First-principles data

As measured, PtGe2 (Pnnm) has a band gap of 0 eV (metallic, no gap). At the HSE06 level, PtGe2 in Pnnm shows a calculated band gap of 0.00 eV. At the r2SCAN level, CeCu5Sn in Pnma shows a ΔHf of -0.24 eV/atom. At the r2SCAN level, BaSr2O3 in P-3m1 shows an electron band mass of 0.56 mₑ. In the lab, undoped LaSF (tetragonal, PbFCl type, P4/nmm) shows an optical gap of 3.0 eV (diffuse reflectance). At the DD-r²SCANH level, Br substituting for F in LaSF in P4/nmm (6.25% Br) shows a calculated widest gap in the density of states around EF of 2.902 eV and a calculated energy gap between occupied and unoccupied states of 2.902 eV. At the r2SCAN level, ZrTaAl in Imma shows an interband part of Im ε(ω) at a photon energy of 0.5 eV of 79, an interband part of Im ε(ω) at a photon energy of 0.75 eV of 50, an interband part of Im ε(ω) at a photon energy of 1 eV of 37, an interband part of Im ε(ω) at a photon energy of 1.25 eV of 32, an interband part of Im ε(ω) at a photon energy of 1.5 eV of 24 and an interband part of Im ε(ω) at a photon energy of 2 eV of 21. At the r²SCAN+rVV10 with HSE06 band edges level, tetragonal GeO2 (100) with a SrS2 (112) overlayer shows a valence band offset of SrS2 with respect to GeO2 of 3.52 eV and a conduction band offset of SrS2 with respect to GeO2 of 2.14 eV. At the HSE06 level, a chemically disordered alloy of B0.964Sb0.036N in P63/mmc (remark: The cell didn't keep the structure that is given, since its atoms moved up to 1.2 Å from their sites, so its values are those of a distorted form) shows a calculated band gap in the presence of spin-orbit coupling of 4.61 eV. At the PBEsol level, CaAl2O4 in P21/m (-0.8% biaxial strain in the (001) plane) shows a wavenumber of the lowest-lying optical phonon at the Brillouin zone centre (negative if imaginary) of 157.1 cm⁻¹. At the r²SCAN+U level, CuCo3(PO4)4 in Pm shows a modulus of rigidity of 38.8 GPa, an E-modulus of 91.5 GPa, a Poisson's ratio of 0.18, a density ρ of 3.78 g cm⁻³, a bulk modulus of 43.7 GPa and an AU of 4.0. According to r2SCAN, Co5Si3 in Cmmm has a magnetic moment per atom of 0.16 μB/atom. At the PET-OMat-S (machine-learned potential) level, MnCoNi2 in P4/mmm shows an elastic stiffness c44 of 127.3 GPa and a VRH Poisson's ratio of 0.273. At the HSE06 level, TiTa4Mo in C2/m (-1.5% axial strain in the [100] direction) shows a calculated band gap of 0.00 eV.